| Compound | Symmetry | Case | Method | Result |
|---|---|---|---|---|
| MgBe2P2 | P-3m1 | - | HSE | total magnetic moment per atom 0.00 μB per atom |
| PdGeSeS2 | C2/m | N_Se | r2SCAN+rVV10 with HSE06 band edges | number of unpaired electrons per defect of charge +1 0.00; number of unpaired electrons per defect of charge 0 1; number of unpaired electrons per defect of charge -1 0.00 |